Computed values

LaPd2SbAs [Cmcm], at the lattice parameters of LaMn2SbAs | GGA-PBEsol (remark: without LO-TO splitting) | highest zone-center phonon frequency 234 cm-1
KNbF6 [Fm-3m] | N12 (remark: without LO-TO splitting) | highest zone-center phonon frequency 677 cm-1
SiHF3 [Cmc2_1], P = 1.5 GPa | SevenNet-0+D3(BJ) (machine-learned potential) (remark: without LO-TO splitting) | highest zone-center phonon frequency 2449 cm-1
Ag3RhF6 [C2/m] | r²SCAN (remark: without LO-TO splitting) | highest zone-center phonon frequency 515 cm-1